DFT results

alpha-As2Te3, F replacing Te, site 4i at 0.28 0 0.34; DD-RSH-CAM; (+/−) CTL above the VBM 0.45 eV; (+/−) CTL below the CBM 0.17 eV
Ba3Zn2Sn2 (space group C2/m); DFT (r2SCAN); Ba 5p electron count per atom (filled states) 6.0; occupied Ba 5p band centre relative to EF -14.08 eV; Zn 3d electron count per atom (filled states) 10; occupied Zn 3d band centre relative to EF -7.41 eV; Sn 5s electron count per atom (filled states) 1.7; occupied Sn 5s band centre relative to EF -6.89 eV
ordered Y2In0.5Al0.5 (space group P-6m2), on the lattice of Sc4InAl; DFT (LDA); theoretical bandgap 0.00 eV
Ca2Zn2Sn (space group Cmmm); DFT (r2SCAN); Zn 3d electron count per atom (filled states) 10; occupied Zn 3d band centre relative to EF -7.57 eV; Sn 5s electron count per atom (filled states) 1.7; occupied Sn 5s band centre relative to EF -7.22 eV; Sn 5p electron count per atom (filled states) 3.9; occupied Sn 5p band centre relative to EF -2.01 eV
Dy3Pt2Ga9 (space group Immm); DFT (r2SCAN); reflectance (λ = 450 nm) 56 %; reflectance (λ = 550 nm) 56 %; reflectance (λ = 633 nm) 57 %; reflectance (λ = 650 nm) 57 %
Li8Nb2O9 (space group P-1), O vacancy, site 2i at 0.42 0.36 0.06; r2SCAN with HSE06 band edges (remark: further charges may be stable); (2+/+) CTL above the VBM 3.73 eV; (+/0) CTL above the VBM 4.29 eV
NiRh5S8 (space group F-43m); DFT (r2SCAN); ΔHf -0.57 eV atom⁻¹
ordered Hf0.25Zr0.75GeSb (space group I4mm); DFT (PBEsol); bulk elastic modulus 110 GPa
NaBi(SeO4)2 (space group C2/m); DFT (r2SCAN); ΔHf -1.06 eV atom⁻¹
Y3Si (space group Pnma), (100) surface; DFT (r2SCAN); surface energy σ 1.32 J/m²
P63/mmc MoS2(0001) on Pbam Ca2SnO4(010); r2SCAN+rVV10 with HSE06 band edges; valence band lineup (MoS2 measured from Ca2SnO4) 0.92 eV; conduction band lineup (MoS2 measured from Ca2SnO4) -2.11 eV
ZrTiPt (space group I4mm); TASK; theoretical bandgap 0.00 eV